First-principles data

ilmenite TiFeO<sub>3</sub>
functional: PBE+U
unit cell volume (hexagonal axes): 326.7 Å³
number of atoms in the cell: 30

ordered In<sub>0.25</sub>Al<sub>0.75</sub>As (I4/mmm, No. 139)
functional: r2SCAN-L
unit cell volume: 314.4 Å³
number of atoms in the cell: 16

rammelsbergite (nickel diarsenide) (Pnnm, No. 58)
functional: GGA-PBEsol
unit cell volume: 96.35 Å³
number of formula units Z: 2

Hf3 N8 Si3 (Imm2, No. 44)
functional: LDA
unit cell volume: 304.4 Å³
number of formula units Z: 2
volume per atom: 10.87 Å³

IrPtPd<sub>4</sub>Au<sub>2</sub> intermetallic (I4/mmm, No. 139)
functional: r²SCAN
unit cell volume: 247.3 Å³
number of formula units Z: 2

Hf5 N1 Sb3 (P6<sub>3</sub>/mcm, No. 193)
functional: r²SCAN
unit cell volume: 341.6 Å³
number of formula units Z: 2
volume per atom: 18.98 Å³

SnPo (Pnma)
functional: vdW-DF-cx
unit cell volume: 260.9 Å³
number of formula units Z: 4
volume per atom: 32.61 Å³

WC-type tantalum nitride
functional: GGA-PBE
unit cell volume (2 atoms): 21.89 Å³

H1 Lu2 Nb1 O6 (P2<sub>1</sub>/c, No. 14)
functional: r²SCAN
unit cell volume: 458.8 Å³
number of atoms in the cell: 40

SbSeI (antimony selenoiodide) (Pnma, No. 62)
functional: GGA-PBE
unit cell volume: 433.6 Å³
number of formula units Z: 4

zirconium niobium gallium carbide (ZrNbGaC) (P-6m2, No. 187)
functional: r²SCAN
unit cell volume (Z = 2): 124.6 Å³

Ge1 Pb1 Pt2 Ti2 (R3m, No. 160)
functional: rSCAN
unit cell volume (hexagonal axes): 344.4 Å³
number of atoms in the cell: 18

Al2 As6 Ga5 P1 (R3m, No. 160)
functional: HISS+SOC
unit cell volume (hexagonal axes): 929.6 Å³
number of formula units Z: 3

cerium iron phosphide CeFe5P3 (Cmcm, #63)
functional: GGA-PBE
unit cell volume: 476.6 Å³
number of atoms in the cell: 36

dysprosium lead tin boride (Dy<sub>12</sub>Pb<sub>3</sub>SnB<sub>4</sub>) (Im-3m, No. 229)
functional: r²SCAN
unit cell volume (40 atoms): 1009 Å³

As4 B1 Ga2 In1 (Pmm2, No. 25)
functional: r²SCAN
unit cell volume: 172.8 Å³
number of atoms in the cell: 8
volume per atom: 21.60 Å³